DFT results

K2LiGaF6 (Fm-3m) by LDA → V/N 11.6 Å³ per atom
intermetallic TiRh6Zn5 (Cmmm, #65) by r2SCAN → Vzz(Ti) -0.19 ×10²¹ V/m², asymmetry parameter of the electric field gradient at Ti 0.05, Ti NQCC (absolute value) 1.15 MHz, frequency of the uppermost Ti NQR line 0.247 MHz